DFT results

According to r²SCAN, V$_2$CrB$_6$ (No. 191) has a logarithmic derivative of the magnetic moment with respect to volume of 2.38 and a B of 267 GPa.